Computed values

## Al4Ba3Zn2 (C2/m)
r²SCAN results
remark: metallic, and in good metals electrons carry most of the heat
B/G: 1.68
longitudinal elastic wave velocity (vl): 3.95 km/s
transverse acoustic velocity: 2.27 km/s
mean sound speed: 2.53 km/s
θ_Debye: 244 K
minimum lattice thermal conductivity κ_min: 0.50 W/m·K